DFT results

At the BEEF-vdW level, the point defect Si_{Al} (next to 8 Al and 4 Zr) in tetragonal ZrTi2Al5 (I4/mmm) (1 in every 25 substituted) (remark: doubtful: it includes the strain energy of another functional's geometry) shows an energy of substitution of 0.15 eV. According to optB88-vdW, the point defect As_{S} (4-fold site) in monoclinic CaBiS2Br (C2/m) (1 in every 12 substituted) (remark: doubtful: it includes the strain energy of another functional's geometry) has an energy of substitution of 2.56 eV. According to HSE06, the point defect Pt_{Al} in chalcopyrite silver aluminum disulfide (1 in every 10 substituted) has an energy of substitution of 4.55 eV. According to r2SCAN+rVV10, the point defect Mg_{V} in Cu3Au-type VIr3 (1 in every 8 substituted) has an energy of substitution of 0.93 eV. According to HSE06, the point defect Ba_{Cs} (8-fold site) in tetragonal Cs3MnH5 (I4/mcm) (1 in every 12 substituted) has an energy of substitution of -0.05 eV. According to r²SCAN, the point defect Re_{Mo} in tetragonal MoCoNi2Si5 (I-4m2) (1 in every 5 substituted) has an energy of substitution of 0.62 eV. According to HSE06, C substituting for N (next to 3 Mg and 3 Mo) in MgZnMo2N4 (P-3m1) (1 in 16) has an energy of substitution of 2.69 eV. At the r²SCAN level, the point defect Cu_{Cd} (next to 1 S and 3 Te) in trigonal ordered Cd0.25Zn0.75S0.75Te0.25 (P3m1) (1 in every 6 substituted) shows an energy of substitution of -0.13 eV. According to MACE-MPA-0 (machine-learned potential), the point defect Pb_{Zn} in wurtzstannite copper zinc silicon selenide (1 in every 4 substituted) has an energy of substitution of 0.99 eV. At the r²SCAN level, the point defect Mg_{Mn} in tetragonal MnFeRh4Al2 (P4/mmm) (1 in every 4 substituted) shows an energy of substitution of -0.06 eV. According to r²SCAN, the point defect Pb_{P} in tetragonal ZrP2S6 (P4_2/m) (1 in every 8 substituted) has an energy of substitution of 2.59 eV. According to PBEsol, the point defect Mg_{Au} in rhombohedral K3Au3As2 (R-3m) (1 in every 12 substituted) has an energy of substitution of 0.13 eV. At the r²SCAN level, the point defect Cu_{Pd} in tetragonal PdTeI (P4_2/mmc) (1 in every 8 substituted) shows an energy of substitution of 0.88 eV. According to HSE06, As substituting for Sn in stannite Cu2CdSnS4 (I-42m) (1 in 4) (remark: doubtful: it includes the strain energy of another functional's geometry) has an energy of substitution of 2.09 eV. According to HSE06, Mo substituting for W in WAlO4 (Cmmm) (1 in 4) (remark: doubtful: the cell's symmetry or starting geometry may have kept it from a lower structure) has an energy of substitution of 0.34 eV. At the LDA level, the point defect Si_{Ge} (site 5 of 5) in triclinic Sn6CGe5 (P1) (1 in every 10 substituted) shows an energy of substitution of 0.16 eV.